FrGaSSe (P-1), (100) surface, 11.1 Å film by hybrid DFT (HSE06) => E$_{vac}$ − E$_{VBM}$ 5.75 eV
fergusonite LuTaO$_4$ (C2/c, monoclinic), (11$\bar{1}$) surface plane, O termination above Lu, from the bulk band edges by DFT (r2SCAN) => E$_{vac}$ − E$_{VBM}$ 5.87 eV
FeSnF4 (P-1), (001) surface, ending in Sn over 2 F, from the bulk band edges by hybrid DFT (HSE06) => E$_{vac}$ − E$_{VBM}$ 5.12 eV
CsAcSSe (R3m), (11-20) surface, 8.9 Å film by LAK => E$_{vac}$ − E$_{VBM}$ 4.34 eV
monoclinic O5 Te2 (P2$_1$, monoclinic), (001) surface plane by DFT (r2SCAN) => E$_{vac}$ − E$_{VBM}$ 7.43 eV
monoclinic Bi1 In1 S2 (P2$_1$/m, monoclinic), (010) surface plane, 11.1 Å thick by r2SCAN+SOC => E$_{vac}$ − E$_{VBM}$ 5.37 eV
α-cristobalite SiO$_2$, (001) surface plane, 5.3 Å thick by DFT (r2SCAN) => E$_{vac}$ − E$_{VBM}$ 8.24 eV; vs measured: SiO2 (amorphous): surface ionisation energy = 9.4 eV
orthorhombic Cr1 La1 S3 (Pnma, orthorhombic), (010) surface plane, 7.5 Å thick by r2SCAN+rVV10 => E$_{vac}$ − E$_{VBM}$ 5.41 eV